With r2SCAN, we obtain for PbGa2O5 (space group Cmcm) a hydrogenic donor ionization energy ED of 7.9 meV, an effective donor Bohr radius aD of 42.0 Å and a static relative permittivity εr screening a point charge of 23.0.